{"compound": "rhombohedral LaWN₃", "method": "DFT-r2SCAN", "electron density-of-states effective mass [m0]": 3.10, "electron effective mass in the lightest direction [m0]": 0.96, "heaviest principal electron mass [m0]": 1.12, "energy separation to the next conduction band at the CBM [eV]": 0.40, "m*_DOS,h [m0]": 3.24, "minimum eigenvalue of the hole effective-mass tensor [m0]": 1.40}
{"compound": "BiCr₃Se₆", "space_group": "C2/m", "method": "r2SCAN+rVV10", "electron density-of-states effective mass [m0]": 1.13, "electron effective mass in the lightest direction [m0]": 0.07, "heaviest principal electron mass [m0]": 4.70, "energy separation to the next conduction band at the CBM [eV]": 0.40, "m*_DOS,h [m0]": 0.62, "minimum eigenvalue of the hole effective-mass tensor [m0]": 0.19}
{"compound": "Ga₂AsSeBr", "space_group": "Cmc2₁", "method": "DFT-r2SCAN", "electron density-of-states effective mass [m0]": 0.22, "electron effective mass in the lightest direction [m0]": 0.18, "heaviest principal electron mass [m0]": 0.29, "energy separation to the next conduction band at the CBM [eV]": 0.25, "m*_DOS,h [m0]": 1.92, "minimum eigenvalue of the hole effective-mass tensor [m0]": 0.33}
{"compound": "AgCrGeS₄", "space_group": "P2/m", "method": "DFT-r2SCAN", "electron density-of-states effective mass [m0]": 1.14, "electron effective mass in the lightest direction [m0]": 0.70, "heaviest principal electron mass [m0]": 3.64, "energy separation to the next conduction band at the CBM [eV]": 1.26, "m*_DOS,h [m0]": 0.61, "minimum eigenvalue of the hole effective-mass tensor [m0]": 0.23}
{"compound": "LuOI", "space_group": "P4/nmm", "method": "r2SCAN+rVV10", "electron density-of-states effective mass [m0]": 4.41, "electron effective mass in the lightest direction [m0]": 1.51, "heaviest principal electron mass [m0]": 4.62, "energy separation to the next conduction band at the CBM [eV]": 0.00, "m*_DOS,h [m0]": 3.61, "minimum eigenvalue of the hole effective-mass tensor [m0]": 0.46}
{"compound": "Pb3SnSe3I2", "space_group": "R3m", "method": "r2SCAN+rVV10", "electron density-of-states effective mass [m0]": 0.33, "electron effective mass in the lightest direction [m0]": 0.30, "heaviest principal electron mass [m0]": 0.58, "energy separation to the next conduction band at the CBM [eV]": 0.90, "m*_DOS,h [m0]": 0.24, "minimum eigenvalue of the hole effective-mass tensor [m0]": 0.20}
{"compound": "CdZnGe₂O₆", "space_group": "P2₁/c", "method": "DFT-r2SCAN", "electron density-of-states effective mass [m0]": 0.29, "electron effective mass in the lightest direction [m0]": 0.27, "heaviest principal electron mass [m0]": 0.31, "energy separation to the next conduction band at the CBM [eV]": 2.39, "m*_DOS,h [m0]": 4.83, "minimum eigenvalue of the hole effective-mass tensor [m0]": 1.78}
{"compound": "Ruddlesden–Popper Cs₂SnI₂Cl₂", "space_group": "I4/mmm", "method": "r2SCAN+rVV10", "electron density-of-states effective mass [m0]": 0.76, "electron effective mass in the lightest direction [m0]": 0.25, "heaviest principal electron mass [m0]": 2.77, "energy separation to the next conduction band at the CBM [eV]": 0.12, "m*_DOS,h [m0]": 0.85, "minimum eigenvalue of the hole effective-mass tensor [m0]": 0.18}